Simulation summary

| Compound | Space group | Case | Theory | Result |
|---|---|---|---|---|
| monoclinic Li₂Eu₅O₈ | C2/m, monoclinic | - | r2SCAN meta-GGA | mean Bader basin volume V_Bader of Li 2.7 Å^3; mean Bader basin volume V_Bader of Eu 15.7 Å^3; mean Bader basin volume V_Bader of O 14.2 Å^3 |
| rhombohedral RbYS₂ | R3̄m, rhombohedral | - | r²SCAN and r²SCAN+rVV10 | static ε_r 10.6 |
| orthorhombic NiCu₃Ga | Cmcm, orthorhombic | - | r2SCAN meta-GGA | absorptive part of the interband relative permittivity at 0.5 eV 54; absorptive part of the interband relative permittivity at 0.75 eV 35; absorptive part of the interband relative permittivity at 1 eV 34; absorptive part of the interband relative permittivity at 1.25 eV 31; absorptive part of the interband relative permittivity at 1.5 eV 23; absorptive part of the interband relative permittivity at 2 eV 17 |
| orthorhombic Mn₂Pd₅Pt | Pbam, orthorhombic | - | r2SCAN meta-GGA | formation energy -0.39 eV atom⁻¹ |
| hexagonal ZnO(0001)A on top of rhombohedral AgScO₂(0001) | - | - | r²SCAN+rVV10 | ideal work of separation (W_sep) 1.71 J m-2; minimum interfacial distance 2.06 Å; interface dipole potential step ΔV 1.25 eV |
| monoclinic Mg₄W₂O₉ | C2/c, monoclinic | - | r²SCAN+U shifted to the HSE06 gap | calculated excess of the optical onset over the energy gap 0.35 eV; photon energy hν at the 10 per micron onset of direct absorption 4.74 eV; absorption coefficient at 589 nm from direct transitions 5.7 per μm; ideal solar cell efficiency η (thickness L = 0.5 μm, direct absorption) 16.8 % |
| cubic Si(111) on top of monoclinic AlGa₃N₄(010) [wurtzite (11-20)] | - | - | r²SCAN+rVV10 | ideal work of separation (W_sep) 1.97 J m-2; minimum interfacial distance 1.82 Å; interface dipole potential step ΔV 0.82 eV |
| MnFeSn4 | I422 | - | r2SCAN meta-GGA | d_NN(Mn–Fe) 2.70 Å; d_NN(Fe–Sn) 2.84 Å |
| tetragonal C₈F₈ | I4₁/a, tetragonal | - | r²SCAN+rVV10 | ab-plane hole mass 6.5 m₀ |
| Sr2ZnGa4Ge3 | P-4m2 | neutral Zn interstitial, 40-atom cell, from the pure elements | r2SCAN meta-GGA | ΔE_f 1.98 eV |
| cubic HfNb₁₅ | Pm3̄m, cubic | - | PBEsol with spin–orbit coupling | electron–phonon coupling constant λ 1.47; relative contribution of the three lowest phonon branches to λ 21 %; superconducting T_c 16 K; superconducting Tc from anisotropic theory 16 K; critical temperature T_c estimated with McMillan's equation 14 K; Tc (Allen-Dynes) 16 K |
| tetragonal RbLiHgTe₂ | I4̄m2, tetragonal | - | GGA-PBEsol | elastic constant C13 12.36 GPa; elastic constant C33 32.67 GPa; elastic constant C44 7.50 GPa; Poisson's ratio from the Hill-averaged bulk and shear moduli 0.290; longitudinal wave velocity of the polycrystalline aggregate 2.441 km/s; isotropic aggregate V_S 1.327 km/s |